formula & symmetry & functional & result \\
\hline
Ti4CTe5 & C2/m & r2SCAN+rVV10 & energy above hull 111 meV/atom; cohesive energy 4.77 eV/atom; states at Fermi level 0.51 per eV per atom; unenhanced Sommerfeld coefficient 12.1 mJ/(mol K²); density 6.25 g/cm³; formation energy with spin-orbit coupling -0.777 eV/atom \\
LaCu2InSi & P4/nmm & r²SCAN & energy above hull 0.0 meV/atom; cohesive energy 4.29 eV/atom; states at Fermi level 0.38 per eV per atom; unenhanced Sommerfeld coefficient 4.45 mJ/(mol K²); density 7.12 g/cm³ \\
Ho2Fe17C3 & R-3m & r²SCAN & energy above hull 47 meV/atom; states at Fermi level 0.52 per eV per atom; unenhanced Sommerfeld coefficient 26.8 mJ/(mol K²); density 8.01 g/cm³; net moment without 4f moments 41.83 μB per formula unit \\
Ag6Cu6Sb4SeS12 & I-43m & r²SCAN & energy above hull 26 meV/atom; cohesive energy 3.32 eV/atom; states at Fermi level 0.49 per eV per atom; unenhanced Sommerfeld coefficient 33.3 mJ/(mol K²); density 5.32 g/cm³; formation energy with spin-orbit coupling -0.254 eV/atom \\
VMnCoSi & F-43m & r²SCAN & energy above hull 85 meV/atom; cohesive energy 4.72 eV/atom; states at Fermi level 0.52 per eV per atom; unenhanced Sommerfeld coefficient 4.88 mJ/(mol K²); density 7.21 g/cm³ \\
La5YMg4 & P4/mmm & r²SCAN & energy above hull 18 meV/atom; cohesive energy 3.15 eV/atom; states at Fermi level 0.87 per eV per atom; unenhanced Sommerfeld coefficient 20.4 mJ/(mol K²); density 4.49 g/cm³ \\
YFeNi4 & P-6m2 & r²SCAN & energy above hull 56 meV/atom; cohesive energy 4.79 eV/atom; states at Fermi level 0.72 per eV per atom; unenhanced Sommerfeld coefficient 10.20 mJ/(mol K²); density 7.69 g/cm³ \\
Ac3GeSe2 & Immm & r2SCAN+rVV10 & energy above hull 0.0 meV/atom; cohesive energy 5.35 eV/atom; states at Fermi level 0.31 per eV per atom; unenhanced Sommerfeld coefficient 4.32 mJ/(mol K²); density 7.74 g/cm³; formation energy with spin-orbit coupling -1.847 eV/atom \\
TiCuSn & P63mc & r²SCAN & energy above hull 8 meV/atom; cohesive energy 4.18 eV/atom; states at Fermi level 0.39 per eV per atom; unenhanced Sommerfeld coefficient 2.76 mJ/(mol K²); density 7.59 g/cm³; formation energy with spin-orbit coupling -0.236 eV/atom \\
YPt2In & P21/m & r²SCAN & energy above hull 38 meV/atom; cohesive energy 5.51 eV/atom; states at Fermi level 0.43 per eV per atom; unenhanced Sommerfeld coefficient 4.00 mJ/(mol K²); density 12.21 g/cm³; formation energy with spin-orbit coupling -0.998 eV/atom \\
Zr2RhSi & Amm2 & r²SCAN & energy above hull 82 meV/atom; cohesive energy 6.26 eV/atom; states at Fermi level 0.83 per eV per atom; unenhanced Sommerfeld coefficient 7.88 mJ/(mol K²); density 7.10 g/cm³ \\
MgRhSi & Pnma & r²SCAN & energy above hull 0.0 meV/atom; cohesive energy 4.69 eV/atom; states at Fermi level 0.37 per eV per atom; unenhanced Sommerfeld coefficient 2.58 mJ/(mol K²); density 5.62 g/cm³ \\
LaNi2Si2 & I4/mmm & r²SCAN & energy above hull 0.0 meV/atom; cohesive energy 5.29 eV/atom; states at Fermi level 0.71 per eV per atom; unenhanced Sommerfeld coefficient 8.40 mJ/(mol K²); density 6.37 g/cm³ \\
MgNi4Sb & F-43m & r²SCAN & energy above hull 146 meV/atom; cohesive energy 3.88 eV/atom; states at Fermi level 0.82 per eV per atom; unenhanced Sommerfeld coefficient 11.58 mJ/(mol K²); density 8.02 g/cm³; formation energy with spin-orbit coupling -0.070 eV/atom \\
Nb5Ru4Si4 & I4/m & r²SCAN & energy above hull 56 meV/atom; cohesive energy 6.48 eV/atom; states at Fermi level 0.44 per eV per atom; unenhanced Sommerfeld coefficient 13.7 mJ/(mol K²); density 8.30 g/cm³ \\
ordered HfCuGe0.5Si0.5As & P-4m2 & r²SCAN & energy above hull 31 meV/atom; cohesive energy 4.92 eV/atom; states at Fermi level 0.14 per eV per atom; unenhanced Sommerfeld coefficient 1.32 mJ/(mol K²); density 9.47 g/cm³; formation energy with spin-orbit coupling -0.567 eV/atom \\